Calculated properties

r2SCAN+U gives dititanium trioxide (Cm, No. 8) a conduction-band density-of-states effective mass of 2.7 m₀, a N_c at 300 K of 1.1e+20 cm⁻³, a gap to the next-higher conduction band in the same spin channel of 0.22 eV, a hole eff. mass of 6.6 m₀, a hole density-of-states effective mass of 9.0 m₀ and an effective DOS N_v (T = 300 K) of 6.7e+20 cm⁻³.
r2SCAN gives barium aluminum borate difluoride (P6_3/m, No. 176) (remark: without LO-TO splitting) a highest phonon wavenumber at q = 0 (without LO–TO splitting) of 1290 cm-1.
Meep, on r2SCAN gives InZr3N2 (P6_3/mmc, No. 194) an extinction ratio of the wire grid at 193 nm of 25.7 dB and a wire-grid transmission for the passed polarisation at 193 nm of 28 %.
r2SCAN predicts that BaMg11Al (C2/m, No. 12) has a C_abs/V of a small sphere in water (400–700 nm) of 9.7 μm²/μm³ and a C_abs/V of a small sphere in water (700–1350 nm) of 2.3 μm²/μm³.